Simulation summary

According to DFT (r2SCAN), V₃B₄ in No. 71 has a volume of the unit cell (14 atoms) of 118.1 Å³.
At the DFT (r2SCAN) level, Cu₂CoO₄ in No. 227 shows a unit cell volume of 553.3 Å³, a number of atoms in the cell of 56 and a volume per atom of 9.880 Å³.
At the DFT (r2SCAN) level, BaPt₂O₄ in No. 2 shows a unit cell volume of 202.0 Å³ and a number of atoms in the cell of 14.
At the DFT (r2SCAN) level, Ba₃Bi₂S₇ in No. 139 shows a cell volume (Z = 2) of 703.1 Å³ and a volume per atom of 29.30 Å³.
At the DFT (r2SCAN) level, Li₂AlGaSe₄ in No. 7 shows a conventional cell volume of 371.5 Å³ and a number of formula units Z of 2.
According to SevenNet-l3i5 (machine-learned potential), YAl2Si2 in P-3m1 has a cell volume of 101.0 Å³ and a number of formula units Z of 1.
According to DFT (r2SCAN), dolomite-type SrSn(BO₃)₂ has a cell volume (hexagonal axes, 30 atoms) of 357.6 Å³ and a volume per atom of 11.92 Å³.
According to r2SCAN+rVV10, K4MnNp3S8 in R-3m has a unit cell volume (hexagonal axes, Z = 3) of 1229 Å³.
According to DFT (r2SCAN), Hf₂NiAl₃ in No. 194 has a volume of the conventional unit cell (12 atoms) of 193.1 Å³ and a volume per atom of 16.09 Å³.
According to DFT (PBEsol), MnSb₂ (manganese diantimonide) in No. 205 has a cell volume (12 atoms) of 270.7 Å³.
At the PBEsol+SOC level, Ta₂NbW₅ in No. 115 shows a unit cell volume (Z = 1) of 129.6 Å³.
According to DFT (PBEsol), NaLaZr₂O₆ in No. 44 has a conventional cell volume of 267.2 Å³, a number of atoms in the cell of 20 and a volume per atom of 13.36 Å³.